Simulation summary

We ran r2SCAN+rVV10 on C18H32N8O2 (P-1, triclinic) and found that its formation energy relative to the convex hull is 167 meV/atom, its cohesive energy is 4.45 eV per atom and its crystal density is 1.31 g/cm^3. When Er4Po3S4 (C2/m, monoclinic) is calculated with r2SCAN+rVV10 (remark: 4f levels left out), the formation energy relative to the convex hull is 0.0 meV/atom, the crystal density is 7.88 g/cm^3 and the ΔH_f (incl. SOC) is -1.821 eV per atom.